Calculations on Mg2AsI6F in P-1, triclinic with r2SCAN with independent particles and HSE06's gap yield a Abbe number of 7.9, a spread of the onset of absorption between polarisations of 0.15 eV, an electronic permittivity by independent particles of 4.81, a limiting solar efficiency of a film 500 nm thick of 2.5 % and an absorption coefficient at 589 nm of 0.00 per μm.